Calculated properties

1. ordered Cd0.25Zn0.75O (No. 115): DFT-LDA cell volume V 98.41 Å³, number of atoms in the cell 8, volume per atom 12.30 Å³
2. W8SrBa7O32 (No. 82): B3LYP cell volume V (96 atoms) 1656 Å³, volume per atom 17.25 Å³
3. HoMnO3 (P63cm): r2SCAN+U cell volume V 368.1 Å³, number of formula units Z 6
4. YPdSn3 (Cmmm): r²SCAN cell volume V (Z = 4) 494.0 Å³
5. Au2Sn2O3 (Pm): r2SCAN+rVV10 cell volume V (Z = 10) 1014 Å³
6. CdMg3Te4 (No. 215): r²SCAN cell volume V 272.8 Å³, number of formula units Z 1, volume per atom 34.10 Å³
7. Ir2SrB2 (No. 70): r²SCAN cell volume V (Z = 8) 611.6 Å³, volume per atom 15.29 Å³
8. Hg14Ag8GdLiB8Se32 (No. 81): r2SCAN+rVV10 cell volume V (Z = 1) 1512 Å³